Calculated properties

Within PBE, beta-LiAl (Fd-3m) (-1.5% uniaxial strain along [111]) is found to have an average DOS within approximately ±0.2 eV of the Fermi level of 0.173 states/eV per atom and a Fermi velocity averaged over the Fermi surface of 5.498 10⁵ m/s.